La-Ir-Pt compound La2IrPt in P-3m1 by DFT (r2SCAN) → volume 25.9 Å³/atom